Simulation summary

1. CoAl (R-3m, No. 166): MEAM (force field) cell volume V (hexagonal axes) 159.3 Å³, number of atoms in the cell 12
2. Ca2Au2Ga3Al (Cm, No. 8): PBEsol cell volume V 310.1 Å³, number of formula units Z 2